Simulation summary

With DFT-PBEsol, we obtain for As1 Li6 Nb1 O8 in P2 a conventional cell volume (16 atoms) of 142.0 Å³.
Calculations on As8 Se3 Si6 in P31m with r2SCAN+D4 yield a conventional cell volume of 424.1 Å³ and a number of formula units Z of 1.
Calculations on Cu4 Pd1 in C2/m with r2SCAN+rVV10 yield a conventional cell volume (10 atoms) of 120.4 Å³.
Calculations on InGa3S6 in Pc with r2SCAN+rVV10 yield a conventional cell volume of 453.4 Å³ and a number of formula units Z of 2.
With HSE06+D3, we obtain for Mo3 Sb7 in Im$\bar{3}$m a conventional cell volume (Z = 4) of 828.0 Å³.
With r2SCAN+U, we obtain for Ba2 Fe1 O6 Ti1 in P4/mmm a conventional cell volume (10 atoms) of 126.2 Å³.
Calculations on Bi1 Na2 Se3 Te1 Y1 in Pm with hybrid DFT (HSE06) yield a conventional cell volume of 222.9 Å³ and a number of formula units Z of 1.
Calculations on Co4 Ni3 Pt3 in P3m1 with MACE-MPA-0 (machine-learned potential) yield a conventional cell volume of 127.7 Å³ and a number of formula units Z of 1.
With DFT-PBEsol, we obtain for TiP-type ZrAs a conventional cell volume of 158.9 Å³, a number of formula units Z of 4 and a volume per atom of 19.86 Å³.
With DFT-PBEsol, we obtain for BeSe in P42/mnm a conventional cell volume of 142.0 Å³ and a number of formula units Z of 4.
Calculations on Ba1 Mn2 P2 in I4/mmm with BLYP yield a conventional cell volume (10 atoms) of 215.4 Å³ and a volume per atom of 21.54 Å³.
Calculations on SbSBr in Pnma with DFT-PBEsol yield a conventional cell volume of 315.2 Å³ and a number of atoms in the cell of 12.
With DFT-PBEsol, we obtain for O4 Si1 Zr1 in R$\bar{3}$m a conventional cell volume (hexagonal axes) of 168.3 Å³ and a number of formula units Z of 3.
Calculations on Au in Fm$\bar{3}$m with AM05 yield a conventional cell volume (4 atoms) of 67.69 Å³.
With DFT (r2SCAN), we obtain for Mg3 O1 Zn1 in Pm$\bar{3}$m a conventional cell volume (5 atoms) of 75.29 Å³.
Calculations on 1T-PtTe$_2$ with DFT-PBEsol yield a conventional cell volume (3 atoms) of 72.68 Å³.